{"compound": "BaMnPd6", "space_group": "Fm-3m", "method": "r²SCAN", "net magnetic moment [μB per formula unit]": 0.00}
{"compound": "SrMnSb2", "space_group": "P4/nmm", "method": "r²SCAN+SOC", "net magnetic moment [μB per formula unit]": 0.00}
{"compound": "NiPt3", "space_group": "R-3m", "method": "optB86b-vdW", "remark": "doubtful", "net magnetic moment [μB per formula unit]": 0.90}
{"compound": "AgPtTe4", "space_group": "P-3m1", "method": "r²SCAN+rVV10", "net magnetic moment [μB per formula unit]": 0.00}
{"compound": "Ti₄MnGaAl₂ intermetallic", "space_group": "#47", "method": "r²SCAN", "net magnetic moment [μB per formula unit]": 0.20}
{"compound": "Fe₂Co intermetallic", "space_group": "#164", "method": "PBEsol", "net magnetic moment [μB per formula unit]": 6.80}
{"compound": "calcium gold gallium oxide CaAuGaO₄", "space_group": "#19", "method": "r²SCAN", "net magnetic moment [μB per formula unit]": 0.00}
{"compound": "sodium magnesium aluminum arsenide NaMgAlAs₂", "space_group": "#10", "method": "r²SCAN", "net magnetic moment [μB per formula unit]": 0.00}
{"compound": "calcium nickel oxide Ca₂Ni₃O₈", "space_group": "#166", "method": "r²SCAN+rVV10", "net magnetic moment [μB per formula unit]": 0.00}
{"compound": "Fe6GaSn", "space_group": "Fm-3m", "method": "PBE", "net magnetic moment [μB per formula unit]": 13.57}
{"compound": "gold chromium telluride AuCrTe₂", "space_group": "#164", "method": "vdW-DF-cx", "remark": "another spin order may be lower", "net magnetic moment [μB per formula unit]": 3.2}
{"compound": "MnCrB₇C", "space_group": "#6", "method": "PBE", "remark": "another spin order may be lower", "net magnetic moment [μB per formula unit]": 0.51}